First-principles data

Q: What does VASP (PBE) give for As in Si(001) at +1.2% strain under Sb at Δμ = −0.48 eV?
A: The E_surf is 0.780 J/m^2, the chemical potential at which the surface clears is -0.944 eV, the distance in μ from phase coexistence is 0.42 eV and the E_segr is -1.11 eV.

Task: estimate the VASP (PBE) result for C in Ge(001) under −2.5% strain exposed to Sb at Δμ_Sb = −0.08 eV.
Answer: E_surf 0.282 J/m^2, distance in μ from phase coexistence 0.53 eV and E_segr -0.0318 eV